1. trigonal TaNbW2Se8 in P3m1, trigonal, neutral tungsten-site vacancy (site 1 of 2), vs. pure elements, 36 atoms/cell: rev-vdW-DF2 (remark: doubtful: it includes the strain energy of another functional's geometry) formation energy 4.60 eV